compound, symmetry, theory, calculated least direct gap [eV], calculated band gap with spin-orbit coupling [eV]
monoclinic Au₂FeCuO₆, "C2/c, no. 15", hybrid DFT (HSE06), 1.32, 1.23